Calculated properties

Cd2SeS in P-4m2
functional: r2SCAN+rVV10
remark: without LO-TO splitting
highest-frequency Γ mode without LO–TO splitting: 254 cm^-1